First-principles data

DFT (r2SCAN) gives Y2BaGe3O10 (space group P21/m, monoclinic) an isochoric heat capacity (50 K) of 59 J/(mol K), an isochoric heat capacity (100 K) of 141 J/(mol K), an isochoric heat capacity (200 K) of 245 J/(mol K), an isochoric heat capacity (298 K) of 301 J/(mol K), an isochoric heat capacity (600 K) of 366 J/(mol K) and an isochoric heat capacity (1000 K) of 386 J/(mol K).

DFT (r2SCAN) predicts that La4NSeS2 (space group P2/m, monoclinic) has an energy above hull of 68 meV/atom, a cohesive energy of 5.72 eV/atom, a states at Fermi level of 0.45 per eV per atom, an unenhanced Sommerfeld coefficient of 8.48 mJ/(mol K²) and a density of 6.01 g/cm³.

r²SCAN+rVV10 gives InSb3 (space group P4/nmm, tetragonal) an energy above hull of 71 meV/atom, a cohesive energy of 2.79 eV/atom, a states at Fermi level of 0.24 per eV per atom, an unenhanced Sommerfeld coefficient of 2.24 mJ/(mol K²), a density of 6.79 g/cm³ and a formation energy with spin-orbit coupling of -0.029 eV/atom.

a learned potential, harmonic, on a structure that the potential relaxed and DFT didn't gives (CH7N4)2(C3H2N8) (space group P21) a ratio of the lowest phonon gap's upper edge to its lower (1 if there is no gap) by a learned potential of 1.06, a zero-point energy by a learned potential of 219.8 meV per atom and a vibrational entropy at 298 K by a learned potential of 392 J/(mol K).